Simulation summary

PBEsol predicts that In2Ga2N3As (Pmm2) has a cell volume (8 atoms) of 126.2 Å³.

PET-OMAD-S+D3(BJ) (machine-learned potential) predicts that HgBr (I4/mmm) has a cell volume (8 atoms) of 220.1 Å³.

PBEsol gives TaNb2CN2 (P-6m2) a cell volume of 65.04 Å³, a number of formula units Z of 1 and a volume per atom of 10.84 Å³.

r²SCAN gives InCuAl2O4 (P-6m2) a cell volume of 86.55 Å³ and a number of formula units Z of 1.

PBEsol predicts that Ir4NiSi10 (I4/m) has a cell volume (30 atoms) of 442.9 Å³.

r²SCAN predicts that HfFeGe (P-62m) has a cell volume (Z = 3) of 139.9 Å³.

r²SCAN+D4 predicts that cubic spinel CdIn2O4 has a cell volume (56 atoms) of 773.2 Å³ and a volume per atom of 13.81 Å³.

r²SCANh predicts that Mg3CdGa8Sn4N16 (I-4m2) has a cell volume (64 atoms) of 809.6 Å³.

HSE06 predicts that Zr2VMo (Fm-3m) (remark: not the ground state; doubtful) has a cell volume of 302.0 Å³ and a number of atoms in the cell of 16.

rigid-ion Morse (force field) gives Ba2TiSnO6 (P4/mmm) a cell volume (Z = 1) of 134.2 Å³.

r²SCAN predicts that Mn2Fe2Rh5Hg3 (Cmme) has a cell volume (Z = 4) of 774.2 Å³.

PBEsol predicts that RuFeCo4 (Pmmm) has a cell volume (6 atoms) of 65.66 Å³.

PBEsol gives ZrTiSi2 (Pmn21) a cell volume of 127.4 Å³ and a number of formula units Z of 2.

r²SCAN+rVV10 gives NaScSe2 (R-3m) a cell volume (hexagonal axes) of 271.3 Å³ and a number of formula units Z of 3.

PET-OMat-S (machine-learned potential) gives LiCoSe2 (R-3m) a cell volume (hexagonal axes) of 204.5 Å³, a number of formula units Z of 3 and a volume per atom of 17.04 Å³.

PBEsol gives ZrAuAg (I4mm) a cell volume of 109.5 Å³ and a number of atoms in the cell of 6.

WC predicts that Lu2N (P-3m1) has a cell volume of 55.04 Å³ and a number of formula units Z of 1.

PBEsol gives NbMo5Pt2 (P-4m2) a cell volume (8 atoms) of 123.9 Å³.

r²SCAN predicts that Li8Na4HgPb3 (Pm-3m) has a cell volume (Z = 1) of 337.2 Å³.

MS-PBEl gives V6CN2 (P-31m) a cell volume (9 atoms) of 95.37 Å³.

PET-MAD-S 1.6 (machine-learned potential) gives Tl2Se5 (C2/m) a cell volume (14 atoms) of 397.0 Å³ and a volume per atom of 28.36 Å³.

r²SCAN gives Sc6Rh5Al (Immm) a cell volume of 408.0 Å³ and a number of atoms in the cell of 24.

rigid-ion Morse (force field) gives β-quartz GeO2 a cell volume of 153.8 Å³, a number of formula units Z of 3 and a volume per atom of 17.09 Å³.

r²SCAN predicts that Al3Ga5P4As4 (P-1) has a cell volume of 285.0 Å³ and a number of formula units Z of 1.